DFT results

Cs2 O3 Pt1 in Immm, No. 71 by r2SCAN → cell volume 263.5 Å³, number of atoms in the cell 12, volume per atom 21.96 Å³
Cd1 Zn8 in I4/mmm, No. 139 by MACE-MPA-0 (machine-learned potential) → cell volume 286.1 Å³, number of atoms in the cell 18
Au2 In3 Lu3 Pt1 in P-62m, No. 189 by r2SCAN → cell volume 192.3 Å³, number of atoms in the cell 9
Fe2CoPd3Ni2 in Pmmm by MACE-MPA-0 (machine-learned potential) → cell volume (8 atoms) 104.6 Å³
Al8 Ga7 Ge1 Sb16 in P1, No. 1 by HSEsol → cell volume (Z = 1) 916.2 Å³, volume per atom 28.63 Å³
Cu2 Zn20 Zr1 in Fd-3m, No. 227 by r2SCAN → cell volume 2624 Å³, number of atoms in the cell 184, volume per atom 14.26 Å³
Bi1 Ca1 La2 O6 in R-3, No. 148 by MACE-MPA-0 (machine-learned potential) → cell volume (hexagonal axes) 506.0 Å³, number of formula units Z 3
Mo1 N1 V1 in P3m1, No. 156 by r2SCAN → cell volume 34.16 Å³, number of formula units Z 1
LiAuI4 in P-1 by r²SCAN+rVV10 → cell volume (6 atoms) 205.4 Å³
Hg3 Pb1 Se2 Te2 in R3m, No. 160 by PBE → cell volume (hexagonal axes, 24 atoms) 674.2 Å³, volume per atom 28.09 Å³
Ba2 Lu1 O6 Sb1 in Fm-3m, No. 225 by r2SCAN → cell volume 585.2 Å³, number of formula units Z 4, volume per atom 14.63 Å³
Ag1 Ba1 Br6 Ca1 Na1 in R3, No. 146 by rev-vdW-DF2 → cell volume (hexagonal axes) 993.0 Å³, number of formula units Z 3